Calculated properties

We ran r2SCAN meta-GGA on Au$_{3}$Cu$_{4}$In in Pmma, #51 and found that its copper 3d occupation number per atom is 9.8, its DOS-weighted average of E − E$_{F}$ over occupied Cu 3d states is -2.79 eV, its gold 5d occupation number per atom is 9.7, its DOS-weighted average of E − E$_{F}$ over occupied Au 5d states is -4.96 eV, its indium 5s occupation number per atom is 1.4 and its DOS-weighted average of E − E$_{F}$ over occupied In 5s states is -6.42 eV.
When Cl$_{6}$HgNaY in P$\bar{3}$1c, #163 is calculated with r2SCAN+rVV10, the ΔE$_{hull}$ is 25 meV/atom, the E$_{coh}$ is 3.50 eV per atom, the calculated density is 3.66 g/cc and the SOC-corrected formation energy is -1.933 eV per atom.
When I$_{6}$Rb$_{3}$Y in R$\bar{3}$, #148 is calculated with DFT (PBEsol) (remark: without LO-TO splitting), the maximum zone-center phonon frequency (no LO-TO splitting) is 158 cm^-1.
When CoPd$_{3}$Pt$_{4}$ in I4/mmm, #139 is calculated with r2SCAN meta-GGA, the η of the EFG at Co is 0.00.
When GaNiSn$_{5}$Y$_{2}$ in Amm2, #38 is calculated with r2SCAN meta-GGA, the bulk elastic modulus is 72 GPa.
When CrGa$_{2}$U in P2$_{1}$/m, #11 is calculated with r2SCAN meta-GGA, the uranium 6d occupation number per atom is 2.9, the DOS-weighted average of E − E$_{F}$ over occupied U 6d states is -3.20 eV, the uranium 5f occupation number per atom is 3.1, the DOS-weighted average of E − E$_{F}$ over occupied U 5f states is -1.11 eV, the chromium 3d occupation number per atom is 5.2 and the DOS-weighted average of E − E$_{F}$ over occupied Cr 3d states is -1.93 eV.
We ran r2SCAN+rVV10 on Li2CaB4C4 in P2/c and found that its calculated density is 2.38 g/cc, its energy above the lowest-energy combination of other phases is 37 meV/atom and its E$_{coh}$ is 6.00 eV per atom.
When Ag$_{2}$Pd$_{5}$Sc in I4/mmm, #139 is calculated with r2SCAN meta-GGA, the interband ε$_{2}$ at 0.5 eV is 33, the interband ε$_{2}$ at 0.75 eV is 48, the interband ε$_{2}$ at 1 eV is 48, the interband ε$_{2}$ at 1.25 eV is 31, the interband ε$_{2}$ at 1.5 eV is 26 and the interband ε$_{2}$ at 2 eV is 24.